First-principles data

At the r2SCAN+rVV10 level, ordered Fe2Sb0.5As0.5 (space group Imma) shows a net spin moment of 1.81 μB per atom.

According to LDA+U, NaFeO6Br (space group P312) (on the lattice of NaFeO6I) has a net spin moment of 0.22 μB per atom.

At the r2SCAN level, Sc6NiGe2 (space group P-62m) shows a net spin moment of 0.35 μB per atom.

At the HSE06+D3 level, ordered Hg0.5Cd0.5Te (space group R3m) shows a net spin moment of 0.00 μB per atom.

At the r2SCAN level, NiPd3 (space group P-3m1) (remark: the magnetic order is undecided) shows a net spin moment of 0.00 μB per atom.

According to r2SCAN, LiPdF4 (space group P2_1/c) has a net spin moment of 0.00 μB per atom.

At the PBEsol level, UMg15Hf15VB64 (space group P6/mmm) (remark: the magnetic order is undecided) shows a net spin moment of 0.01 μB per atom.

At the r2SCAN level, Ba5Ta2W2O13 (space group Cmcm) shows a net spin moment of 0.00 μB per atom.